Calculated properties

tetragonal HfMn4P2 (P4_2/mnm, no. 136) was studied in r2SCAN, where its ⟨q_Bader⟩(Hf) equals 1.70 e, its ⟨q_Bader⟩(Mn) equals 0.29 e and its ⟨q_Bader⟩(P) equals -1.44 e.

cubic Ra2ZrTaO6 (Fm-3m, no. 225) was studied in r2SCAN, where its formation energy from the elements equals -3.28 eV atom⁻¹.

triclinic RbYCuBr6 (P1, no. 1) was studied in r2SCAN+rVV10 shifted to the HSE06 gap, where its zero-frequency electronic refractive index equals 1.86, its electronic dielectric constant equals 3.44, its index of refraction at 589 nm equals 2.04, its long-wavelength Δn equals 0.148, its 589 nm birefringence equals 0.282 and its direct absorption onset at α = 1 μm⁻¹ equals 2.25 eV.

Within r2SCAN, monoclinic Na2BrF8 (C2/m, no. 12) is found to have an effective mass of holes in a direction inclined at 22° to [101] of 12 m_0 and a b-axis hole effective mass of 22 m_0.

Within r2SCAN+rVV10, fluorite-type PtIn2(111) on cubic Ir(111) is found to have a W_sep of 3.02 J/m², a minimum interfacial distance of 2.74 Å and a ΔΦ (PtIn2 relative to Ir) of -1.49 eV.

Within r2SCAN+rVV10, Bi2MgS4 (R-3m) is found to have a m* of holes parallel to the (001) plane of 1.1 m_0 and a hole effective mass along the c axis of 0.65 m_0.

A neutral germanium vacancy in tetragonal HfFeGe (P4/nmm, no. 129) (simulation box of 24 atoms) was studied in PBEsol, where its density of electronic states g(E) within roughly 0.4 eV on either side of the Fermi level equals 0.830 states/eV per atom, its spin polarisation near the Fermi level equals -16.86 %, its total spin moment per cell equals 5.934 μB and its largest on-site spin moment equals 1.480 μB.

Within HSE06@PBE, calcite-type gallium borate (-1.6% uniaxial deformation along [0001]) is found to have a calculated band gap of 6.14 eV.